Within DFT (r2SCAN), orthorhombic YGd₇O₁₂ in I2₁2₁2₁, no. 24 is found to have a C11 of 209 GPa, a C12 of 110 GPa, a C13 of 110 GPa, a C22 of 207 GPa, a C23 of 109 GPa and a C33 of 209 GPa.
cubic In₂Hf₆N in Fm3̄m, no. 225 was studied in DFT (r2SCAN), where its C11 equals 165 GPa, its C12 equals 119 GPa and its C44 equals 72.9 GPa.
Within r²SCAN+rVV10, rhombohedral AlPt₂Ba₂ in R3̄m, no. 166 (remark: elastically unstable) is found to have a C11 of 77.2 GPa, a C12 of 29.3 GPa, a C13 of 4.8 GPa, a C33 of 30.1 GPa, a C44 of -1.6 GPa and a C14 of 0.7 GPa.
orthorhombic PdRuMg₄La₂ in Amm2, no. 38 was studied in DFT (r2SCAN), where its C44 equals 22.6 GPa, its C55 equals 27.8 GPa and its C66 equals 41.5 GPa.
hexagonal ZnSe (zinc selenide) in P6₃mc, no. 186 was studied in DFT (r2SCAN), where its C11 equals 108 GPa, its C12 equals 49.3 GPa, its C13 equals 37.5 GPa, its C33 equals 122 GPa and its C44 equals 25.9 GPa.
orthorhombic Mo₁₅V in Cmmm, no. 65 was studied in DFT (r2SCAN), where its C44 equals 163 GPa, its C55 equals 102 GPa and its C66 equals 101 GPa.
Within r²SCAN+rVV10, tetragonal Al₂MgTe₄ in I4̄2m, no. 121 is found to have a C11 of 52.1 GPa, a C12 of 37.6 GPa, a C13 of 22.1 GPa, a C33 of 43.0 GPa, a C44 of 19.5 GPa and a C66 of 33.8 GPa.
Within DFT (r2SCAN), monoclinic In₂Sr₂Ge₃ in C2/m, no. 12 is found to have a C11 of 80.0 GPa, a C12 of 21.8 GPa, a C13 of 23.6 GPa, a C22 of 83.1 GPa, a C23 of 34.0 GPa and a C33 of 81.4 GPa.